CaPd3Au2 (P6/mmm)
functional: RPBE
remark: +3.18 eV and +2.76 eV on other faces
OOH adsorption energy (RPBE): 2.77 eV